Computed values

Electron transport in K2U2O7 (potassium diuranate) (P2_1/c, monoclinic) was studied in r²SCAN + spin-orbit coupling, where its highest power factor over relaxation time (300 K) equals 8.3 ×10¹⁰ W/(m K² s), its highest power factor over relaxation time (600 K) equals 12 ×10¹⁰ W/(m K² s) and its highest power factor over relaxation time (900 K) equals 12 ×10¹⁰ W/(m K² s).
Within GGA-PBEsol, Au8Ag3 (C2/m, monoclinic) is found to have a volume of 16.9 Å³ per atom.
Au3AsS3 (R3c, rhombohedral) was studied in r²SCAN, where its shear modulus equals 11.3 GPa, its Young's modulus equals 30.5 GPa, its Poisson ratio equals 0.35, its density equals 8.14 g/cm³, its hydrostatic bulk modulus equals 35.0 GPa and its universal anisotropy index equals 0.39.
Within r²SCAN, CdSbS2Br (C2/m, monoclinic) is found to have a mean Bader charge (Cd) of 1.05 e, a mean Bader charge (Sb) of 1.31 e, a mean Bader charge (S) of -0.88 e and a mean Bader charge (Br) of -0.59 e.
FeInO (P4/mmm, tetragonal) was studied in r²SCAN+rVV10, where its field gradient Vzz (Fe) equals 7.19 ×10²¹ V/m², its field gradient's asymmetry (Fe) equals 0.01, its field gradient Vzz (In) equals 13.6 ×10²¹ V/m², its field gradient's asymmetry (In) equals 0.03, its quadrupole coupling size (In) equals 254 MHz and its highest NQR line (In) equals 42.3 MHz.
SrAu2CuGe (Imm2, orthorhombic) was studied in rVV10, where its density of states within about 0.2 eV of the Fermi level equals 0.429 states/eV per atom.
CrPd12Au3 (P4/mmm, tetragonal) was studied in r²SCAN, where its sizes of spin moments (with spin-orbit coupling, Cr) equals 3.27 μB, its sizes of spin moments (with spin-orbit coupling, Pd) equals 0.00 μB and its net spin moment (with spin-orbit coupling) equals 0.00 μB per formula unit.
Within HSE, IrHCl4 (C2/c, monoclinic) is found to have a calculated least direct gap of 3.57 eV, a calculated band gap with spin-orbit coupling of 3.45 eV and a calculated least direct gap with spin-orbit coupling of 3.49 eV.
Within strained cells' stresses (r²SCAN+rVV10), K2GeSe3 (P-1, triclinic) is found to have a longitudinal modulus, as AMSET was given it of 30 GPa.
La3NTeSe (P2_1/m, monoclinic) was studied in r²SCAN+rVV10, where its width of hyperbolic range equals 0.00 eV and its mean interband ε2 from 800 to 2500 nm equals 16.
NH4Te2 (I-42m, tetragonal) was studied in r²SCAN+rVV10, where its unscreened plasma energy of free electrons equals 6.71 eV, its least unscreened plasma energy over polarisations equals 0.29 eV, its lowest plasmon equals 3.97 eV, its width of clear window above plasmon equals 0.17 eV, its plasmonic quality −ε1/ε2 at 633 nm equals 11 and its sunlight absorbed by an opaque piece equals 32 %.
Within r²SCAN, CaSc5Ga6 (C2/m, monoclinic) is found to have a permittivity at 633 nm (ε1) of 3.2 and a permittivity at 633 nm (ε2) of 23.